Simulation summary

Task: estimate the VASP (PBEsol with hybrid band edges) result for Si, doped with 10^19.75 cm⁻³ Ga, grown at 1200 °C with 10^−1 bar of hydrogen, annealed at 300 °C.
Answer: log10 of the holes per cm³ 19.75 and supersaturation -0.164 eV